Computed values

As1 S4 Ti1 (#10); r2SCAN+D3(BJ); mean spacing of the layers 5.736 Å
Hf1 Se8 Ti2 V1 (#10); r2SCAN+D3(BJ); mean spacing of the layers 6.053 Å